| Compound | Symmetry | Theory | Remark | Result |
|---|---|---|---|---|
| tetragonal TiMoPt₃Co₃ | P4̄m2 | PBE | another spin order may be lower | magnetic moment per formula unit 1.33 μB |
| triclinic AgZn₁₆Ge₈Si₈As₃₁ | P1 | r2SCANh | - | net moment per formula unit 0.00 μB |